First-principles data

When rhombohedral La₄Zn₂Ga (R3̄m) is calculated with DFT-r2SCAN, the crystallographic density Dx is 6.201 g/cm³, the avg. NN distance rNN is 3.170 Å, the unit cell dimension a is 5.256 Å, the lattice parameter c is 25.39 Å and the ⟨dNN⟩ (Ga site, 14-fold coordination) is 3.432 Å.
We ran SCAN on cubic CaPt₆O₈ (Pm3̄) and found that its crystallographic density Dx is 12.14 g/cm³ and its Fermi-level density of states is 0.11 per eV per atom.
We ran DFT-r2SCAN on NdHfAl2 (P-3m1) and found that its crystallographic density Dx is 7.15 g/cm³, its energy relative to competing phases is 50 meV/atom and its Fermi-level density of states is 0.74 per eV per atom.
When orthorhombic NbMo₅ (Cmmm) is calculated with DFT-r2SCAN, the crystallographic density Dx is 9.915 g/cm³, the avg. NN distance rNN is 2.724 Å, the unit cell dimension a is 3.174 Å, the lattice constant b is 13.47 Å, the lattice parameter c is 4.487 Å and the ⟨dNN⟩ (Nb site, 8-fold coordination) is 2.765 Å.